Rb2LiIrI2Br4 (C2/m) by hybrid DFT (HSE06) (remark: doubtful: it includes the strain energy of another functional's geometry) → energy of mixing from Rb2LiIrBr6 and Rb2LiIrI6 in the P-3m1 structure -0.878 meV/atom